DFT results

We ran hybrid DFT (HSE06) on Mo_V in VKCl6 (No. 216) (1 in 4) and found that its net magnetic moment of the simulation cell (spin only) is 1 Bohr magnetons and its largest atomic spin magnetic moment is 0.667 Bohr magnetons.
We ran DFT (r2SCAN) on Al5Zn2Ag4 (No. 12) and found that its optical reflectivity R at 450 nm is 74 %, its optical reflectivity R at 550 nm is 70 %, its optical reflectivity R at 633 nm is 68 % and its optical reflectivity R at 650 nm is 68 %.
When RhAsS (No. 198) is calculated with HSE06 with spin-orbit coupling where it matters, at 300 K, the HSE06 hole DOS mass is 1.41 mₑ.
We ran r2SCAN+rVV10 on Bi4Au2Sr (No. 65) and found that its shear modulus is 12.5 GPa, its modulus of elasticity is 34.6 GPa, its lateral contraction ratio ν is 0.39, its theoretical density is 10.8 g cm⁻³, its incompressibility K is 51.1 GPa and its universal anisotropy index A^U is 2.2.
When Sc3BC3 (P4/mmm) is calculated with DFT (r2SCAN), the volume per atom is 12.3 Å³ per atom.
We ran DFT (r2SCAN) on PtPd2Ge (No. 123) and found that its L* is 85, its a* value is 0.00, its b* coordinate in CIELAB colour space is 1 and its CIE 1976 a,b chroma is 1.
When Ni6Ca2As5 (No. 139) is calculated with DFT (r2SCAN), the real part of the dielectric function at 633 nm is -1.0 and the dielectric loss factor ε″ at 633 nm wavelength is 12.
We ran DFT (r2SCAN) on ordered Ti1.5Hf1.5V (No. 71) and found that its density of electronic states g(E) within roughly 0.2 eV on either side of the Fermi level is 1.836 states/eV per atom.